DFT results

wurtzite AsGa, (101̄0) surface, 13.9-Å-thick slab by PBE0@PBE => calculated smallest valence-to-conduction band gap at the same k-point 2.120 eV; vs measured: bulk AsGa (ZnS type, F-43m): band gap 1.35 eV (298 K)